r2SCAN gives Sn₂AuSr (P2₁/m) a wavelength (dip in reflectance) of 520 nm and a reflectance (dip in reflectance) of 47 %.
r2SCAN gives LaNi4As2 (R-3m) a wavelength (dip in reflectance) of 650 nm and a reflectance (dip in reflectance) of 45 %.
r2SCAN predicts that GaRu₂Ca₂ (Immm) has a wavelength (dip in reflectance) of 410 nm and a reflectance (dip in reflectance) of 46 %.
r2SCAN gives AuRh₂Sc₄ (R3̄m) a wavelength (dip in reflectance) of 440 nm and a reflectance (dip in reflectance) of 34 %.
r2SCAN predicts that HfPtAu (I4mm) has a wavelength (dip in reflectance) of 630 nm and a reflectance (dip in reflectance) of 34 %.
r2SCAN predicts that LiPrSn2 (Cmcm) has a wavelength (dip in reflectance) of 460 nm and a reflectance (dip in reflectance) of 48 %.
r2SCAN predicts that AgRhBa₂ (Amm2) has a wavelength (dip in reflectance) of 490 nm and a reflectance (dip in reflectance) of 47 %.
r2SCAN predicts that YScRh4Ga2 (P4/mmm) has a wavelength (dip in reflectance) of 530 nm and a reflectance (dip in reflectance) of 36 %.
r2SCAN gives Hf3ZrIr12 (P4/mmm) a wavelength (dip in reflectance) of 460 nm and a reflectance (dip in reflectance) of 45 %.
r2SCAN gives Cu₄IrHf (F4̄3m) a wavelength (dip in reflectance) of 580 nm and a reflectance (dip in reflectance) of 46 %.
r2SCAN predicts that TiNbInC (P-6m2) has a wavelength (dip in reflectance) of 620 nm and a reflectance (dip in reflectance) of 46 %.
r2SCAN gives Pt₇Y₃Si₄ (C2/m) a wavelength (dip in reflectance) of 580 nm and a reflectance (dip in reflectance) of 44 %.
r2SCAN gives Cr₂TmSi₂ (I4/mmm) a wavelength (dip in reflectance) of 460 nm and a reflectance (dip in reflectance) of 40 %.
r2SCAN predicts that Cu₂PdBa (R3m) has a wavelength (dip in reflectance) of 560 nm and a reflectance (dip in reflectance) of 45 %.
r2SCAN predicts that RhPd2In4 (I4/mmm) has a wavelength (dip in reflectance) of 630 nm and a reflectance (dip in reflectance) of 42 %.
r2SCAN predicts that HfRh2Pd (P4/mmm) has a wavelength (dip in reflectance) of 600 nm and a reflectance (dip in reflectance) of 41 %.
r2SCAN gives Ir₃LaB₂ (P6/mmm) a wavelength (dip in reflectance) of 430 nm and a reflectance (dip in reflectance) of 42 %.
r2SCAN predicts that RhHfY (Imma) has a wavelength (dip in reflectance) of 400 nm and a reflectance (dip in reflectance) of 46 %.
r2SCAN predicts that Sn₄TaTi (I4/mcm) has a wavelength (dip in reflectance) of 410 nm and a reflectance (dip in reflectance) of 46 %.
r2SCAN+rVV10 gives Cd₄RbAs₂P (R3̄m) a wavelength (dip in reflectance) of 560 nm and a reflectance (dip in reflectance) of 31 %.
r2SCAN predicts that InSc₂Se₄ (Cmcm) has a wavelength (dip in reflectance) of 700 nm and a reflectance (dip in reflectance) of 29 %.
r2SCAN predicts that NiMgY (C2/m) has a wavelength (dip in reflectance) of 480 nm and a reflectance (dip in reflectance) of 52 %.
r2SCAN gives SnAuLaCa (F4̄3m) a wavelength (dip in reflectance) of 690 nm and a reflectance (dip in reflectance) of 47 %.
r2SCAN gives SnLa₂SrC (P4/mmm) a wavelength (dip in reflectance) of 600 nm and a reflectance (dip in reflectance) of 39 %.
r2SCAN+rVV10 gives BaSrMgRh (R3m) a wavelength (dip in reflectance) of 580 nm and a reflectance (dip in reflectance) of 46 %.
r2SCAN predicts that Zn₂Au₄Sr₃ (C2/m) has a wavelength (dip in reflectance) of 480 nm and a reflectance (dip in reflectance) of 51 %.
r2SCAN gives Ga₇Ir₂Sc (I4/mmm) a wavelength (dip in reflectance) of 570 nm and a reflectance (dip in reflectance) of 50 %.
r2SCAN predicts that CuY₆Se₅ (C2/m) has a wavelength (dip in reflectance) of 390 nm and a reflectance (dip in reflectance) of 18 %.
r2SCAN predicts that InZnNd (P6₃/mmc) has a wavelength (dip in reflectance) of 480 nm and a reflectance (dip in reflectance) of 39 %.
r2SCAN predicts that Al₂GaIrSc₃Ge₂ (Amm2) has a wavelength (dip in reflectance) of 490 nm and a reflectance (dip in reflectance) of 46 %.
r2SCAN gives GaPtMnV (F4̄3m) a wavelength (dip in reflectance) of 420 nm and a reflectance (dip in reflectance) of 42 %.
r2SCAN predicts that NiCuCa₂N₂ (Pmmm) has a wavelength (dip in reflectance) of 540 nm and a reflectance (dip in reflectance) of 27 %.